DFT results

Within PET-OMAD-S (machine-learned potential), rock-salt magnesium oxide is found to have a conventional cell volume of 75.07 Å³, a number of atoms in the cell of 8 and a volume per atom of 9.384 Å³.
Within r²SCAN+rVV10, triclinic C₉H₁₄O₃ (P1̄, triclinic) is found to have a conventional cell volume (Z = 2) of 444.1 Å³.